Ag9Zn2 (C2/m) was studied in DFT (r2SCAN), where its cell volume V equals 367.5 Å³ and its number of atoms in the cell equals 22.

Mg2SeS (P3m1) was studied in r²SCAN+rVV10, where its conventional cell volume equals 96.88 Å³ and its number of formula units Z equals 1.

manganese ditelluride (Fd-3m) was studied in DFT (r2SCAN), where its unit cell volume (48 atoms) equals 1345 Å³.

Within DFT-PBEsol, Li2PdC2 (P-3m1) is found to have a volume of the conventional unit cell (Z = 1) of 64.36 Å³.

Within MACE-MPA-0 (machine-learned potential), MnFe2Co3 (P4/mmm) is found to have a conventional cell volume (6 atoms) of 70.46 Å³ and a volume per atom of 11.74 Å³.

Hg2FI (I4mm) was studied in DFT-PBEsol, where its volume of the conventional unit cell equals 232.1 Å³, its number of formula units Z equals 2 and its volume per atom equals 29.02 Å³.

Within r²SCAN+D3(BJ), Mo4Se5S3 (Cm) is found to have a unit cell volume of 469.2 Å³, a number of formula units Z of 2 and a volume per atom of 19.55 Å³.

FrZnI3 (P63/mmc) was studied in PET-MAD-S 1.6+D3(BJ) (machine-learned potential), where its unit-cell volume (Z = 2) equals 386.7 Å³.

Within DFT (r2SCAN), YFeRuSi2 (I-4m2) is found to have a cell volume V (10 atoms) of 159.6 Å³.

InAl2Sb3 (P3m1) was studied in PET-OMAD-S (machine-learned potential), where its cell volume equals 185.0 Å³, its number of atoms in the cell equals 6 and its volume per atom equals 30.84 Å³.

Zr3Ti6CN2 (C2/m) was studied in r²SCAN+D3(BJ)-ATM+SOC, where its unit cell volume equals 365.2 Å³, its number of atoms in the cell equals 24 and its volume per atom equals 15.22 Å³.

Mn3Fe4 (R3m) was studied in MACE-MPA-0 (machine-learned potential) (remark: not the ground state), where its cell volume V (hexagonal axes, 21 atoms) equals 226.3 Å³.

B2Ga4As3Sb3 (P3m1) was studied in DFT-PBEsol, where its unit cell volume equals 268.5 Å³, its number of formula units Z equals 1 and its volume per atom equals 22.38 Å³.

Zn8S7Se (P3m1) was studied in PW91, where its unit-cell volume (16 atoms) equals 326.1 Å³.

Within DFT (r2SCAN), LaAu5 (F-43m) is found to have a volume of the unit cell (24 atoms) of 489.6 Å³.

Within r²SCAN-L, dicobalt boride (P63/mmc) is found to have a unit cell volume (6 atoms) of 54.49 Å³.

TaSiC2 (R3m) was studied in PET-OMat-S (machine-learned potential), where its unit-cell volume (hexagonal axes) equals 148.9 Å³, its number of atoms in the cell equals 12 and its volume per atom equals 12.41 Å³.

W2Mo (P-3m1) was studied in SevenNet-0 (machine-learned potential), where its unit cell volume equals 48.41 Å³ and its number of atoms in the cell equals 3.

Within DFT-PBEsol, WMoGeSi3 (Amm2) is found to have a conventional cell volume of 164.9 Å³ and a number of formula units Z of 2.

Within DFT (r2SCAN), Mg2GaPN4 (Pmn21) is found to have a volume of the conventional unit cell of 175.6 Å³, a number of formula units Z of 2 and a volume per atom of 10.98 Å³.

Within DFT-PBEsol, Ac4O4BrCl3 (I4mm) is found to have a unit cell volume of 509.6 Å³, a number of formula units Z of 2 and a volume per atom of 21.23 Å³.

Hf2GeO6 (C2/c) was studied in DFT (r2SCAN), where its volume of the conventional unit cell equals 379.1 Å³ and its number of formula units Z equals 4.

W2InGaO8 (Imm2) was studied in HSE12, where its cell volume V equals 268.1 Å³, its number of formula units Z equals 2 and its volume per atom equals 11.17 Å³.

InCuSb (F-43m) was studied in hybrid DFT (HSE06), where its volume of the unit cell (Z = 4) equals 269.2 Å³.